Computed values

With r²SCAN+rVV10, at 300 K with vibrations, we obtain for hexagonal ScPa [No. 187] an equilibrium volume at room temperature (r2SCAN + phonons) of 23.97 Å³/atom.

Calculations on hexagonal Ga2FeZr6 [No. 189] with r²SCAN, at 300 K with vibrations yield an equilibrium volume at room temperature (r2SCAN + phonons) of 20.11 Å³/atom.